Formula & Space group & Functional & Result \\
\hline
CrMnTi & Amm2 & r²SCAN & Ti 3d partial density of states at the Fermi level per eV per Ti atom 0.61; Cr 3d partial density of states at the Fermi level per eV per Cr atom 0.63; Mn 3d partial density of states at the Fermi level per eV per Mn atom 0.56 \\
Cl$_5$MgMnTl & C2/c & r²SCAN+U+rVV10 & average Bader volume of Tl 31.0 Å^3; average Bader volume of Mg 5.6 Å^3; average Bader volume of Mn 14.1 Å^3; average Bader volume of Cl 31.7 Å^3 \\